* TaHg$_5$ (space group #123): DFT (r2SCAN) (remark: doubtful: it relaxed to a cell whose proportions differ from the given one's by over 8%) density of states within about 0.2 eV of the Fermi level 0.490 states/eV per atom
* HfNi$_4$S$_4$ (space group #121): BLYP density of states within about 0.2 eV of the Fermi level 0.868 states/eV per atom
* MgNbCo$_2$ (space group #225): r2SCAN+SOC density of states within about 0.2 eV of the Fermi level 0.407 states/eV per atom, largest spin moment on one atom 0.898 μB, largest orbital moment on one atom, in size 0.024 μB
* MnAuNiAl (space group #47), in the unit cell of MnRhNiAl: HISS (remark: doubtful: it relaxed to a cell whose proportions differ from the given one's by over 8%) density of states within about 0.2 eV of the Fermi level 0.213 states/eV per atom, spin polarisation near the Fermi level 0.86 %, largest spin moment on one atom 4.247 μB
* scandium monosulfide (space group #187): optB88-vdW density of states within about 0.2 eV of the Fermi level 1.405 states/eV per atom, mean Fermi velocity 2.095 10⁵ m/s
* VS2 (space group Fmm2): r2SCAN+D3(BJ) density of states within about 0.2 eV of the Fermi level 0.206 states/eV per atom, mean Fermi velocity 1.478 10⁵ m/s, spin polarisation near the Fermi level -70.41 %, largest spin moment on one atom 1.012 μB
* Sc$_3$Ga (space group #139): DFT-LDA density of states within about 0.2 eV of the Fermi level 1.170 states/eV per atom, mean Fermi velocity 1.630 10⁵ m/s
* Ti$_5$ZnSb$_2$ (space group #140), (101) surface plane, 9.2 Å thick: r2SCAN+SOC density of states within about 0.2 eV of the Fermi level 1.037 states/eV per atom
* Zr$_2$Co$_2$Sn (space group #127), (100) surface plane, 10.6 Å thick: r2SCAN+rVV10 density of states within about 0.2 eV of the Fermi level 0.669 states/eV per atom
* CrZn (space group #123): vdW-DF-cx (remark: not the ground state; doubtful) density of states within about 0.2 eV of the Fermi level 0.734 states/eV per atom, mean Fermi velocity 3.486 10⁵ m/s
* kotulskite (palladium monotelluride) (space group #194), (10$\bar{1}$0) plane strained biaxially by +2.4%: r2SCAN+D3(BJ)-ATM density of states within about 0.2 eV of the Fermi level 0.505 states/eV per atom, mean Fermi velocity 5.684 10⁵ m/s, Drude plasma energy (mean over directions) 5.593 eV, resistivity times mean free path, ρλ (mean over directions) 11.76 10⁻¹⁶ Ω m², energy relative to the unstrained cell 7.314 meV/atom, mean in-plane stress, positive in tension 2.239 GPa
* CoPd$_3$ (space group #123), (001) biaxial strain, ε$_∥$ = +2%, ε$_⊥$ = 0: SOGGA density of states within about 0.2 eV of the Fermi level 1.075 states/eV per atom, mean Fermi velocity 3.361 10⁵ m/s, spin polarisation near the Fermi level -58.09 %, largest spin moment on one atom 2.072 μB, mean in-plane stress, positive in tension 8.123 GPa; vs observed: unstrained CoPd3 (phase not stated): ordered moment 2 μB (for Co, neutron diffraction)